Calculated properties

With r²SCAN+U, we obtain for V₃O₅F in P1̄ an energy above hull of 0.0 meV/atom and a density of 4.52 g/cm³. Calculations on UH₂Br in R3̄m with r²SCAN+rVV10 yield an energy above hull of 6 meV/atom, a cohesive energy of 3.95 eV/atom, a density of 7.90 g/cm³ and a formation energy with spin-orbit coupling of -0.889 eV/atom.